According to r2SCAN meta-GGA, Zr2Nb3Re (No. 166) has a density of 9.22 g/cm³, a cohesive energy of 6.53 eV/atom and a states at Fermi level of 1.04 per eV per atom. At the HSE06 hybrid DFT level, PdHfF6 (No. 148) shows a theoretical band gap of 4.40 eV.